DFT results

PdRb4C16Br6 (space group No. 8) was studied in r²SCAN+rVV10, where its conventional cell volume (Z = 4) equals 2096 Å³. Within r²SCAN+rVV10, C4H16Br6N2Sn (space group No. 58) is found to have a unit-cell volume of 815.5 Å³ and a number of formula units Z of 2. Within r2SCAN, Ta10Ge6Si (space group No. 162) is found to have a unit-cell volume (17 atoms) of 277.8 Å³. Within optB88-vdW, Sr2Ir3Ge (space group R-3m) is found to have a unit cell volume (hexagonal axes) of 352.4 Å³ and a number of atoms in the cell of 18.